- Hg2CdTe2Se (Cmc21), interstitial Cl: a hydrogen-like model (on r²SCAN+rVV10's band mass) (remark: a hydrogen-like estimate) donor ionisation energy E$_C$ − E$_D$ calculated with HSE06 0.00 eV, distance of the deepest charge transition level from the closer band edge, calculated with HSE06 0.00 eV
- AgCuZnSiTe4 (I-4), interstitial Ag: a hydrogen-like model (on r²SCAN+rVV10's band mass) (remark: a hydrogen-like estimate) donor ionisation energy E$_C$ − E$_D$ calculated with HSE06 0.01 eV, distance of the deepest charge transition level from the closer band edge, calculated with HSE06 0.01 eV
- cinnabar (HgS) (P3121), S vacancy: the study of a defect in HSE06 (in r²SCAN+rVV10's lattice) donor ionisation energy E$_C$ − E$_D$ calculated with HSE06 1.46 eV, HSE06-calculated depth of the deepest anion vacancy defect level, measured from the nearer of the VBM and CBM 0.84 eV
- zinc silicate phase III, B substituting for Zn: a hydrogen-like model (on r²SCAN's band mass) (remark: a hydrogen-like estimate) donor ionisation energy E$_C$ − E$_D$ calculated with HSE06 0.12 eV, distance of the deepest charge transition level from the closer band edge, calculated with HSE06 0.12 eV
- LiNb$_3$O$_8$ (lithium triniobate) (P2$_1$/c), Cr substituting for Nb: the study of a defect in HSE06 (with r²SCAN's lattice and size correction) donor ionisation energy E$_C$ − E$_D$ calculated with HSE06 3.16 eV, defect acceptor ionization energy E$_A$ − E$_V$ calculated with HSE06 2.08 eV, distance of the deepest charge transition level from the closer band edge, calculated with HSE06 2.22 eV
- CaO (calcium oxide), vanadium substituting for Ca: the study of a defect in HSE06 (with r²SCAN's lattice and size correction) donor ionisation energy E$_C$ − E$_D$ calculated with HSE06 2.19 eV, distance of the deepest charge transition level from the closer band edge, calculated with HSE06 2.19 eV